## hexagonal LaBr3 in P63/m
r²SCAN+rVV10 results
molar heat capacity at constant volume at 50 K: 48.4 J/(mol K)
molar heat capacity at constant volume at 100 K: 80.8 J/(mol K)
molar heat capacity at constant volume at 200 K: 94.4 J/(mol K)
molar heat capacity at constant volume at 298 K: 97.2 J/(mol K)
molar heat capacity at constant volume at 600 K: 99.2 J/(mol K)
molar heat capacity at constant volume at 1000 K: 99.6 J/(mol K)
expt.: heat capacity 24.429 cal/(mol K) (298 K)